1. AsSbSTe2 (R3m), isolated sheet, 1 layer thick: PBE+D3(BJ) energy of cleavage 0.45 J/m^2
2. NaCl-type NaH, carriers: holes: PBEsol, with the gap widened to HSE06's electronic dielectric constant with a scissor shift to the HSE06 band gap 2.9, static dielectric constant with the band gap corrected to the HSE06 value 9.0
3. 3C-SiC, biaxially strained by -2.4% in the (001) plane: DFT-LDA (remark: doubtful) hole eff. mass (directional harmonic avg.) 0.515 m_e; vs experiment: unstrained SiC (3C, F-43m): hole mass = 0.45 m_e
4. Rb3Nb2O6 (I4/mmm): DFT (PBEsol) Allen–Dynes logarithmic average frequency 26.9 meV, product λ⟨ω²⟩ of EPC constant and mean square phonon frequency 462 meV²
5. tin zinc selenide (SnZnSe2) (R3m), isolated sheet, 2-layer: PBE+D3(BJ) energy of cleavage 0.39 J/m^2
6. CoNbBr6 (C2): r2SCAN+U+rVV10 (remark: the magnetic order is undecided) site magnetic moment (max.) 2.63 μB, magnetisation μ0M 0.10 T, energetic preference for ferromagnetism over the lowest-lying alternative ordering 1 meV per magnetic atom
7. CaSi5P5F2 (P-3m1): r2SCAN+rVV10 volume per atom 18.9 Å³/atom
8. magnesium ruthenium hydride (Mg2RuH6) (Fm-3m): r2SCAN+rVV10 net magnetic moment μ 0.00 Bohr magnetons per atom
9. rutile-type ZrO2, temperature: 600: r2SCAN meta-GGA lattice contribution to the thermal conductivity at 600 K, maximized over direction (Boltzmann equation, r2SCAN functional) 10.87 W m-1 K-1, r2SCAN BTE phonon thermal conductivity κph in the direction of poorest heat conduction at 600 K 7.41 W m-1 K-1, κL,max/κL,min at 600 K (r2SCAN, BTE) 1.47, lattice contribution to the thermal conductivity at 600 K (directional average, single isotope per element, r2SCAN + BTE) 8.62 W m-1 K-1, average frequency-normalised phonon linewidth at 600 K (Boltzmann transport, r2SCAN) 4.8 %, r2SCAN BTE mean free path Λ50 at 50% thermal conductivity accumulation at 600 K 12.7 nm
10. sodium neodymium sulfide (NaNdS2) (R-3m), (0001) plane strained biaxially by +1%, remaining dimensions unchanged: DFT (PBE) maximum atom-resolved spin moment 3.023 μB, strain energy per atom 1.733 meV/atom, average in-plane normal stress (+ tensile, − compressive) 1.112 GPa
11. AgTaO3 (R-3c): PET-OMAD-S (machine-learned potential) B0 192 GPa
12. zinc-blende AlP (F-43m), +2% uniaxial strain along [111], other dimensions held: DFT (PBEsol) strain energy per atom 4.166 meV/atom, axial stress under uniaxial loading (tensile positive) 3.244 GPa
13. cerium magnesium germanide (CeMg2Ge2) (P-3m1): DFT (PBE) density 4.64 g/cm³, energy relative to competing phases -10 meV/atom, energy of cohesion 3.46 eV/atom
14. TaNb2Os4Ir (Pm): r2SCAN meta-GGA density 17.58 g/cm³, energy of cohesion 7.84 eV/atom, DOS(EF) 0.28 per eV per atom
15. sodium zinc titanium selenide (Na2ZnTiSe4) (I-42m), spin-restricted: r2SCAN+rVV10 volume per atom 22.7 Å³/atom
16. ReCoBe (Imma): r2SCAN meta-GGA site magnetic moment (max.) 0.96 μB, magnetisation μ0M 0.33 T, abs((N_↑ − N_↓)/(N_↑ + N_↓)) at EF 54 %, energetic preference for ferromagnetism over the lowest-lying alternative ordering 6 meV per magnetic atom
17. Mn2GeTe3 (R-3m): r2SCAN+rVV10 density 6.29 g/cm³, energy relative to competing phases 46 meV/atom, energy of cohesion 3.44 eV/atom
18. potassium lithium telluride (KLiTe) (P4/nmm), -1% axial strain in the [001] direction: DFT (PBEsol) average strain perpendicular to the loading direction 0.294 %
19. InGa2Se2S (P1): r2SCAN+rVV10 CBM effective mass 0.17 m_e
20. gadolinium tantalum boride (GdTaB3) (P21/m): DFT (PBE) site magnetic moment (max.) 6.92 μB, magnetisation μ0M 0.00 T, abs((N_↑ − N_↓)/(N_↑ + N_↓)) at EF 0.0 %, energetic preference for ferromagnetism over the lowest-lying alternative ordering -4 meV per magnetic atom
21. LiRh2Sb (P63/mmc): r2SCAN meta-GGA ΔEf -0.33 eV/atom
22. Mg2Rh2Al intermetallic (Immm): r2SCAN meta-GGA net magnetic moment μ 0.00 Bohr magnetons per atom
23. scandium gallium nitride (Sc2GaN3) (Immm), (010) surface, film thickness 8.9 Å: SevenNet-0 (machine-learned potential) surface formation energy 0.96 J/m^2
24. InSeI (P3m1): r2SCAN+rVV10 net magnetic moment μ 0.00 Bohr magnetons per atom